Computed values

When C1 O1 Sc1 Y1 in P6<sub>3</sub>mc is calculated with r²SCAN, the unit cell volume is 123.2 Å³, the number of formula units Z is 2 and the volume per atom is 15.40 Å³.